DFT results

r2SCAN predicts that tetragonal Sn3Ge (P-4m2, no. 115) has a net moment of 0.00 μB/formula unit.

r2SCAN+rVV10 predicts that orthorhombic ZrTa2O7 (Ima2, no. 46) has a net moment of 0.00 μB/formula unit.

r2SCAN predicts that triclinic Sr3La2As4 (P1, no. 1) has a net moment of 0.00 μB/formula unit.

r2SCAN predicts that trigonal BeInAlSiS6 (P31, no. 144) has a net moment of 0.00 μB/formula unit.

r2SCAN+rVV10 gives trigonal MnPbTeO6 (P312, no. 149) (remark: not the ground state) a net moment of 3.00 μB/formula unit.

r2SCAN predicts that trigonal Co2Ni7 (P-31m, no. 162) has a net moment of 8.76 μB/formula unit.

r2SCAN+rVV10 predicts that trigonal KCu2S2 (P-3m1, no. 164) has a net moment of 0.00 μB/formula unit.

r2SCAN+rVV10 gives orthorhombic Mg3O2S (Pmm2, no. 25) a net moment of 0.00 μB/formula unit.

MS-PBEl gives MnMo4 (R-3m) (remark: not the ground state) a net moment of 2.74 μB/formula unit.

r2SCAN gives ZrTiW4 (F-43m) a net moment of 0.00 μB/formula unit.

HISS predicts that tetragonal Zn3Y2Mn (P4/mmm, no. 123) (remark: another spin order may be lower) has a net moment of 4.12 μB/formula unit.

r2SCAN gives orthorhombic CsPbVO4 (Pnma, no. 62) a net moment of 0.00 μB/formula unit.

r2SCAN gives orthorhombic Sr2BN2F (Pnma, no. 62) a net moment of 0.00 μB/formula unit.

r2SCAN+U gives triclinic LiV4O5F7 (P1, no. 1) (remark: the magnetic order is undecided) a net moment of 4.00 μB/formula unit.

WC predicts that tetragonal Ti3CuZn2 (P4/mmm, no. 123) (remark: doubtful) has a net moment of 0.00 μB/formula unit.

r2SCAN gives beta-K2SO4-type Ba2SiO4 a net moment of 0.00 μB/formula unit.

r2SCAN+rVV10 gives cubic Na2Sn2Se3 (I213, no. 199) a net moment of 0.00 μB/formula unit.

r2SCAN+rVV10 gives rhombohedral GdHBrF (R-3m, no. 166) a net moment of 0.00 μB/formula unit.

r2SCAN gives tetragonal LaMnCuGa2 (I-4m2, no. 119) a net moment of 0.00 μB/formula unit.

r2SCAN predicts that Zr6FeIn2 (P-62m) has a net moment of 0.00 μB/formula unit.

r2SCAN gives NbGe2 (Fddd) a net moment of 0.00 μB/formula unit.

HSE06 gives orthorhombic Au17InAl18S36 (Amm2, no. 38) a net moment of 0.00 μB/formula unit.

r2SCAN+rVV10 gives monoclinic PO2F (P21, no. 4) a net moment of 0.00 μB/formula unit.

r2SCAN predicts that Ca4GeN4 (P-43n) has a net moment of 0.00 μB/formula unit.

r2SCAN+rVV10 gives trigonal BaCu2GeS4 (P3121, no. 152) a net moment of 0.00 μB/formula unit.

r2SCAN+rVV10 predicts that cubic Cs2ReBr6 (Fm-3m, no. 225) has a net moment of 0.00 μB/formula unit.

r2SCAN predicts that monoclinic Se2S (C2, no. 5) has a net moment of 0.00 μB/formula unit.

r2SCAN gives tetragonal Ag2AlBO4 (I-4, no. 82) a net moment of 0.00 μB/formula unit.

PBE+U predicts that rhombohedral LaCrO3 has a net moment of 0.00 μB/formula unit.

HSE06 gives rhombohedral Lu6HgSnO12 (R3, no. 146) a net moment of 0.00 μB/formula unit.

r2SCAN gives tetragonal Fe6PtCu (P4/mmm, no. 123) (remark: another spin order may be lower) a net moment of 17.11 μB/formula unit.

r2SCAN+rVV10 gives Ba6PtI10 (P-1) a net moment of 0.00 μB/formula unit.